[DFT-PBEsol] tetragonal GaIn₂PSb₂ in I-4m2, No. 119: unit cell volume (Z = 2) = 352.6 Å³, volume per atom = 29.38 Å³
[DFT (r2SCAN)] orthorhombic Hf₂BC in Cmcm, No. 63: unit cell volume = 205.4 Å³, number of formula units Z = 4, volume per atom = 12.84 Å³
[DFT (r2SCAN)] Mn6CuAlC2 in P4/mmm (remark: doubtful): unit-cell volume (Z = 1) = 122.9 Å³
[optB88-vdW] hexagonal WN (tungsten mononitride) in P6₃/mmc, No. 194: volume of the conventional unit cell (Z = 4) = 82.65 Å³, volume per atom = 10.33 Å³
[DFT (r2SCAN)] hexagonal Nb₄C₂PS in P-6m2, No. 187: unit cell volume = 109.9 Å³, number of atoms in the cell = 8
[PET-OMat-S (machine-learned potential)] monoclinic AgNiCoSb₄ in C2/m, No. 12: unit cell volume = 587.0 Å³, number of formula units Z = 4
[rigid-ion Morse (force field)] Ti2SiO6 in Cc: unit cell volume = 537.3 Å³, number of atoms in the cell = 36, volume per atom = 14.92 Å³
[vdW-DF3-opt2] GaTeCl in Pnnm: unit-cell volume = 342.6 Å³, number of formula units Z = 4
[DFT (r2SCAN)] orthorhombic SnBeN₂ in Pna2₁, No. 33: unit cell volume = 175.0 Å³, number of formula units Z = 4
[SCAN] orthorhombic Cu₂CsI₃ in Cmcm, No. 63: volume of the unit cell (24 atoms) = 841.4 Å³
[DFT (r2SCAN)] trigonal CdTa₂C in P-3m1, No. 164: unit-cell volume = 123.8 Å³, number of atoms in the cell = 8
[DFT (r2SCAN)] orthorhombic Zr₂B in Cmcm, No. 63: unit cell volume = 202.6 Å³, number of formula units Z = 4, volume per atom = 16.88 Å³